wolframite-type scandium tantalate (ScTaO4) [P2/c, monoclinic] was studied in DFT-PBEsol, where its αV/3 (300 K) equals 3.706 ppm/K, its Grüneisen constant γ at 300 K equals 0.755, its isobaric heat capacity Cp at T = 300 K equals 113.04 J/(mol K) and its entropy S at T = 298.15 K equals 107.82 J/(mol K). Within DFT-PBE, antifluorite lithium telluride (Li2Te) is found to have an αV/3 (300 K) of 25.56 ppm/K, a Grüneisen constant γ at 300 K of 1.228, an isobaric heat capacity Cp at T = 300 K of 69.72 J/(mol K) and an entropy S at T = 298.15 K of 91.32 J/(mol K). Within DFT-PBEsol, NbW [Pm-3m, cubic] is found to have an αV/3 (300 K) of 5.365 ppm/K, a Grüneisen constant γ at 300 K of 1.685, an isobaric heat capacity Cp at T = 300 K of 48.04 J/(mol K) and an entropy S at T = 298.15 K of 63.02 J/(mol K). Within PET-OMAD-S (machine-learned potential), MgAgBi [F-43m] is found to have an αV/3 (300 K) of 21.55 ppm/K, a Grüneisen constant γ at 300 K of 2.068, an isobaric heat capacity Cp at T = 300 K of 75.69 J/(mol K) and an entropy S at T = 298.15 K of 132.93 J/(mol K).